r²SCAN+rVV10 predicts that NdSb (Fm-3m) (remark: 4f moments left out) has a total magnetic moment per formula unit of 0.00 μB.

r²SCAN+rVV10 predicts that Na2Pt3Se4 (Fmmm) has a total spin moment of 0.00 μB/formula unit.

r²SCAN+rVV10 predicts that Ga3Se4 (Cc) has a total spin moment per formula unit of 0.00 μB.

r2SCAN meta-GGA predicts that ZnZrO3 (R3c) has a total spin moment of 0.00 μB per formula unit.